Formula & Space group & Theory & Result \\
\hline
Al5P4As & Imm2, no. 44 & vdW-DF3-opt2 & harmonic average of the effective mass of holes over crystal directions 0.442 m_e \\
AlAsGeSe & P3m1, no. 156 & rVV10 & harmonic average of the effective mass of holes over crystal directions 0.238 m_e; Voigt–Reuss–Hill shear modulus 19.34 GPa; aggregate Young's modulus Y (VRH) 48.55 GPa; C11 99.90 GPa; C12 23.66 GPa \\